| Formula | Symmetry | System | Functional | Result |
|---|---|---|---|---|
| tetragonal Zr2Si | #140 | - | DFT-LDA | D(E) averaged from about 0.4 eV below to about 0.4 eV above EF 0.574 states/eV per atom |
| orthorhombic RhSc2 | #70 | - | r²SCAN | electron occupation of the 3d subshell per scandium atom 1.8; scandium 3d band centre (filled states only, Fermi level at zero) -1.75 eV; electron occupation of the 4d subshell per rhodium atom 8.4; rhodium 4d band centre (filled states only, Fermi level at zero) -2.87 eV |
| triclinic MnBr3 | #2 | - | r2SCAN+U+rVV10 | electron mass 8° off the [110] direction 1.2 m₀; electron mass 23° off the [01−1] direction 3.3 m₀ |
| orthorhombic La2SrGeO6 | #63 | without spin polarization | r2SCAN+U | mass per unit volume 5.57 g cm⁻³ |
| orthorhombic CuGd2KS4 | #63 | - | r²SCAN | shortest Cu–S distance 2.32 Å; shortest Gd–S distance 2.73 Å; shortest K–S distance 3.14 Å |
| CaAl2O4 | P21 | (001) surface | r²SCAN | surface energy per unit area 1.39 J m⁻² |
| rhombohedral AlGa2As2Sb5 | #160 | - | SCAN+rVV10 | E_f 0.08 eV/atom |
| orthorhombic TiNbTa | #74 | lattice fixed to that of TaNbMn | GGA-PBEsol | average nearest-neighbour interatomic distance 2.637 Å; mean bond length between the Ti site and its 12 nearest neighbours 2.764 Å |
| BiBO3 | R3m | - | r²SCAN | E_hull 44 meV per atom; cohesive energy Ec 5.34 eV/atom; mass per unit volume 7.19 g cm⁻³; spin-orbit-corrected formation energy per atom -1.841 eV/atom |
| Ca3BiN(110) (Pm-3m)/K2PdCl6(110) (Fm-3m) interface | - | - | r2SCAN+rVV10 | ideal work of separation (W_sep) 1.71 J m⁻²; d_min (film–substrate) 2.58 Å |
| NiSi2(111) (Fm-3m)/Ni2In3(0001) (P-3m1) interface | - | - | r2SCAN+rVV10 | ideal work of separation (W_sep) 1.93 J m⁻²; d_min (film–substrate) 2.43 Å; contact potential difference Φ(film) − Φ(substrate) 0.28 eV |
| orthorhombic Ag4Y3Ge4 | #71 | - | r²SCAN | a-axis plasma energy 3.8 eV; b-axis plasma energy 2.8 eV; Drude plasma energy ħω_p in the c direction 2.2 eV |
| tetragonal Mn2HfAsP | #123 | superlattice with 1/1 periodicity | PET-OMat-S (machine-learned potential) | average volume per atom 14.1 Å³ per atom |
| cubic NaKRbSb | #216 | - | GGA-PBEsol | computed largest energy gap near the Fermi level 0.757 eV; computed E_LUMO − E_HOMO 0.757 eV |
| BaCuO2 | Cmmm | - | HSE12 | D(E) averaged from about 0.4 eV below to about 0.4 eV above EF 0.137 states/eV per atom |
| Mg6CoSn2 | P-62m | Au substituting for Mg (13-fold site), 1 in 18 | r2SCAN+rVV10 | energy of substitution -0.11 eV |